Simulation summary

Formula & Space group & System & Functional & Remark & Result \\
\hline
diamond cubic Si & - & F$_{\mathrm{i}}$-Se$_{\mathrm{Si}}$ associate & hybrid DFT (HSE06) & - & total magnetic moment in charge state +1 0 Bohr magnetons; total magnetic moment in charge state 0 1 Bohr magnetons \\
ferroelectric orthorhombic HfO$_2$ & - & Si$_{\mathrm{Hf}}$-Sc$_{\mathrm{Hf}}$ associate & hybrid DFT (HSE06) & the host may rearrange around Sc_Hf–Si_Hf(+1) & total magnetic moment in charge state +1 2 Bohr magnetons \\
beta-Ga$_2$O$_3$ & C2/m & Li$_{\mathrm{i}}$-Zn$_{\mathrm{Ga}}$ associate & hybrid DFT (HSE06) & - & total magnetic moment in charge state +2 2 Bohr magnetons; total magnetic moment in charge state +1 1 Bohr magnetons; total magnetic moment in charge state 0 0 Bohr magnetons \\
ZB InP & - & Zn$_{\mathrm{In}}$-O$_{\mathrm{P}}$ associate & hybrid DFT (HSE06) & - & total magnetic moment in charge state 0 0 Bohr magnetons \\
rutile SnO2 & P42/mnm & Al on Sn's site next to Zn on Sn's site & hybrid DFT (HSE06) & the host may rearrange around Al_Sn–Zn_Sn(-1) & total magnetic moment in charge state -1 0 Bohr magnetons \\
romarchite (SnO) & - & Na$_{\mathrm{Sn}}$-F$_{\mathrm{O}}$ associate & hybrid DFT (HSE06) & - & total magnetic moment in charge state 0 0 Bohr magnetons \\
wurtzite AlN & P63mc & C on N's site next to Mg on Al's site & hybrid DFT (HSE06) & another spin is within 0.1 eV & total magnetic moment in charge state 0 2 Bohr magnetons \\
2H-WS$_2$ & P6$_3$/mmc & Va$_{\mathrm{W}}$-Mo$_{\mathrm{W}}$ associate & hybrid DFT (HSE06) & - & total magnetic moment in charge state 0 0 Bohr magnetons; total magnetic moment in charge state -1 1 Bohr magnetons \\